Calculated properties

Ga3AlP3Sb [#160] was studied in r²SCAN, where its minimum optical phonon frequency ω_min at the Γ point (imaginary modes negative) equals 51.89 cm⁻¹, its Tr(κ_L)/3 at 300 K equals 26.36 W/m·K, its lattice contribution to the thermal conductivity normal to the c axis at 300 K equals 29.35 W/m·K, its phonon thermal conductivity along the c-axis at 300 K equals 20.37 W/m·K and its direction-averaged lattice contribution to the thermal conductivity at 300 K with every element isotopically pure equals 27.22 W/m·K. Zr2CuP [Amm2] was studied in HSE06, where its minimum optical phonon frequency ω_min at the Γ point (imaginary modes negative) equals 153.2 cm⁻¹. Within r²SCAN, NaLuAs2O7 [#5] (lattice parameters set to NaScAs2O7 values) is found to have a minimum optical phonon frequency ω_min at the Γ point (imaginary modes negative) of 60.96 cm⁻¹, a mean electronic dielectric constant ε_∞ of 3.025 and a mean long-wavelength refractive index of 1.739. Ca4Pt [#221] was studied in r²SCAN, where its minimum optical phonon frequency ω_min at the Γ point (imaginary modes negative) equals 57.84 cm⁻¹. C3H5Br5NNb [#33] (lattice parameters set to C3H5Cl5NNb values) was studied in PET-MAD-S 1.6+D3(BJ) (machine-learned potential), where its minimum optical phonon frequency ω_min at the Γ point (imaginary modes negative) equals 13.25 cm⁻¹. Ag9Li [P4/mmm] was studied in PET-OMat-S (machine-learned potential), where its minimum optical phonon frequency ω_min at the Γ point (imaginary modes negative) equals 30.96 cm⁻¹. Within r2SCAN+D3(BJ)-ATM, LuCuO2 [#194] ((10-10)-plane biaxial strain: -1.5%, cell clamped out of plane) is found to have a minimum optical phonon frequency ω_min at the Γ point (imaginary modes negative) of 17.52 cm⁻¹, a mean electronic dielectric constant ε_∞ of 4.899 and a mean long-wavelength refractive index of 2.213. Ga2ZnGeO6 [R3] was studied in r²SCAN, where its minimum optical phonon frequency ω_min at the Γ point (imaginary modes negative) equals 125.3 cm⁻¹. Cs2SeF2Cl4 [#139] was studied in PBEsol, where its minimum optical phonon frequency ω_min at the Γ point (imaginary modes negative) equals -28.74 cm⁻¹, its mean electronic dielectric constant ε_∞ equals 3.065, its mean long-wavelength refractive index equals 1.751 and its Δn (n_e − n_o) equals -0.207. Within r²SCAN, MgMn2Hg2Te5 [#44] (lattice parameters set to MgCd2Hg2Te5 values) is found to have a minimum optical phonon frequency ω_min at the Γ point (imaginary modes negative) of 21.49 cm⁻¹. Within GFN1-xTB (tight binding), SiGe [P-6m2] is found to have a minimum optical phonon frequency ω_min at the Γ point (imaginary modes negative) of 49.57 cm⁻¹. Within PBEsol, Na2CdSe2 [#156] is found to have a minimum optical phonon frequency ω_min at the Γ point (imaginary modes negative) of 69.12 cm⁻¹, a Tr(κ_L)/3 at 300 K of 1.281 W/m·K, a lattice contribution to the thermal conductivity normal to the c axis at 300 K of 1.486 W/m·K, a phonon thermal conductivity along the c-axis at 300 K of 0.871 W/m·K and a direction-averaged lattice contribution to the thermal conductivity at 300 K with every element isotopically pure of 1.288 W/m·K.